Calculated properties

monoclinic Mg2BeCd2HgSe6 [Pm]; SCAN; volume of the conventional unit cell (12 atoms): 307.9 Å³